We ran DFT-r2SCAN on S4Se3Zn7 [R3m, rhombohedral] and found that its lowest optical-branch frequency at the BZ center (negative for an imaginary mode) is 32.41 cm-1, its mean phonon thermal conductivity κph at a temperature of 300 K is 13.82 W/m-K, its phonon thermal conductivity perpendicular to the c-axis at 300 K is 15.06 W/m-K, its phonon thermal conductivity along the c-axis at 300 K is 11.35 W/m-K and its average lattice thermal conductivity of the isotopically pure crystal at 300 K is 14.39 W/m-K.
We ran PET-OMat-S (machine-learned potential) on Hg2Mg2S5Zn [R3m, rhombohedral] and found that its lowest optical-branch frequency at the BZ center (negative for an imaginary mode) is 22.46 cm-1, its mean phonon thermal conductivity κph at a temperature of 300 K is 2.800 W/m-K, its phonon thermal conductivity perpendicular to the c-axis at 300 K is 3.542 W/m-K, its phonon thermal conductivity along the c-axis at 300 K is 1.315 W/m-K and its average lattice thermal conductivity of the isotopically pure crystal at 300 K is 2.850 W/m-K.
When AlInRaTe4 [I222, orthorhombic] (-2.4% [100] uniaxial strain) is calculated with PET-MAD-S 1.6 (machine-learned potential), the lowest optical-branch frequency at the BZ center (negative for an imaginary mode) is 18.37 cm-1.
We ran DFT-PBEsol on IrSi2Ta [Pmc21, orthorhombic] and found that its lowest optical-branch frequency at the BZ center (negative for an imaginary mode) is 75.15 cm-1, its electron-phonon coupling parameter is 0.434 and its electronic mean free path at T = 300 K is 4.008 nm.
When ordered Cd0.25Mg0.75Te [Pmm2, orthorhombic] is calculated with PBEsol+D3(BJ), the lowest optical-branch frequency at the BZ center (negative for an imaginary mode) is 32.73 cm-1, the ε∞ (isotropic average) is 6.221 and the direction-averaged n(0) is 2.494.
When K2Li2HfSe4 [C2/m] is calculated with HSE12, the lowest optical-branch frequency at the BZ center (negative for an imaginary mode) is 64.73 cm-1.
We ran DFT-r2SCAN on CoZnZr [Cmcm, orthorhombic] (uniaxial [001] strain of +1.6%, laterally clamped) and found that its lowest optical-branch frequency at the BZ center (negative for an imaginary mode) is 131.9 cm-1.
When Ta3RuCd2 [P4/mmm] is calculated with PET-OMat-S (machine-learned potential), the lowest optical-branch frequency at the BZ center (negative for an imaginary mode) is 57.15 cm-1.
When CaHgO2 [P63/mmc, hexagonal] is calculated with r²SCAN+D3(BJ)-ATM, the lowest optical-branch frequency at the BZ center (negative for an imaginary mode) is 11.67 cm-1, the ε∞ (isotropic average) is 3.947, the direction-averaged n(0) is 1.987 and the optical birefringence (extraordinary minus ordinary) is 0.280.
We ran DFT-PBEsol on MgS [P42/mnm] and found that its lowest optical-branch frequency at the BZ center (negative for an imaginary mode) is 41.88 cm-1.
We ran DFT-PBEsol on GaMg6Pd2 [P-3m1, trigonal] and found that its lowest optical-branch frequency at the BZ center (negative for an imaginary mode) is 40.15 cm-1.
We ran DFT-PBEsol on TiRuAl2 [F-43m] (at 4 GPa) and found that its lowest optical-branch frequency at the BZ center (negative for an imaginary mode) is 201.3 cm-1, its mean phonon thermal conductivity κph at a temperature of 300 K is 16.11 W/m-K and its average lattice thermal conductivity of the isotopically pure crystal at 300 K is 16.60 W/m-K.
We ran PET-MAD-S 1.6 (machine-learned potential) on Cu2Ga2STe3 [C2, monoclinic] (-1% isotropic strain within the (001) plane) and found that its lowest optical-branch frequency at the BZ center (negative for an imaginary mode) is 58.75 cm-1.
We ran DFT-r2SCAN on La4O9Y2 [P-3m1, trigonal] and found that its lowest optical-branch frequency at the BZ center (negative for an imaginary mode) is 52.07 cm-1, its mean phonon thermal conductivity κph at a temperature of 300 K is 2.448 W/m-K, its phonon thermal conductivity perpendicular to the c-axis at 300 K is 2.484 W/m-K, its phonon thermal conductivity along the c-axis at 300 K is 2.376 W/m-K and its average lattice thermal conductivity of the isotopically pure crystal at 300 K is 2.448 W/m-K.
When Au2BrI [P-421m] (at 1 GPa) is calculated with DFT (LDA), the lowest optical-branch frequency at the BZ center (negative for an imaginary mode) is 14.96 cm-1.
When FeHfNiSi2 [I-4m2, tetragonal] (-2.4% [001] uniaxial strain) is calculated with DFT-HSE06, the lowest optical-branch frequency at the BZ center (negative for an imaginary mode) is 137.0 cm-1.